According to r2SCAN+U+rVV10, monoclinic MnTl2CsBr6 (P21/c, no. 14) has an other spins edge below the valence band top of 0.03 eV and an other spins edge above the conduction band bottom of 2.86 eV.
According to HSE06, the (110) tetragonal ZnPd2Fe surface (P4/mmm, no. 123) (3.9-Å-thick slab) has a net moment of 0.93 μB per atom.
At the r2SCAN+rVV10 level, orthorhombic MnSbSe2Br (Pnma, no. 62) shows a rms displacement along one axis at 298 K (Mn) of 0.125 Å, a rms displacement along one axis at 298 K (Sb) of 0.121 Å, a rms displacement along one axis at 298 K (Se) of 0.106 Å and a rms displacement along one axis at 298 K (Br) of 0.127 Å.
According to r2SCAN+rVV10, orthorhombic FeS (Cmme, no. 67) (for T = 300 K) has a median speed (heat carriers along the worst direction) of 1.3 km/s and a median lifetime (heat carriers along the worst direction) of 52 ps.
According to r2SCAN, orthorhombic Pd3RhGe2 (Pmc21, no. 26) has a resistivity times mean free path along worst axis of 50.4 ×10⁻¹⁶ Ω m².
At the r2SCAN+rVV10 with HSE06 band edges level, As on Cl's site in Ca3AsCl3 (Pm-3m) (in the growth that favours it most) shows a formation energy with Fermi level at valence band top (charge +2) of 2.43 eV, a formation energy with Fermi level at valence band top (charge +1) of 1.66 eV, a formation energy with Fermi level at valence band top (charge 0) of 2.06 eV, a formation energy with Fermi level at valence band top (charge -1) of 2.88 eV and a formation energy with Fermi level at valence band top (charge -2) of 4.84 eV.
At the r2SCAN+rVV10 level, monoclinic InCs4Br7 (C2, no. 5) shows a theoretical least direct gap of 2.70 eV.
According to r2SCAN, orthorhombic ZnIr3Mg2Y3 (Amm2, no. 38) has a plasma frequency of 3.28 eV, a rms Fermi velocity of 4.32 ×10⁵ m/s, a resistivity times mean free path of 21.7 ×10⁻¹⁶ Ω m², a lowest plasma frequency of 3.12 eV, a highest plasma frequency of 3.37 eV and a resistivity times mean free path along best axis of 20.2 ×10⁻¹⁶ Ω m².